Computed values

Q: What does r²SCAN+rVV10 give for CrPSe3S (C2/m, no. 12)?
A: The M_tot (monolayer) is 3 μB per formula unit, the layer thickness between outermost atomic planes is 3.93 Å, the layer-to-layer distance in the crystal is 6.40 Å and the shortest interatomic distance between layers is 3.70 Å.